Simulation summary

According to r2SCAN with HSE06 band edges, the Mg_Ga defect in orthorhombic ordered Ga₀.₂₅Al₀.₇₅N (No. 31) (remark: further charges may be stable) has a number of unpaired electrons in the 0 charge state of 1 and a number of unpaired electrons in the -1 charge state of 0.00.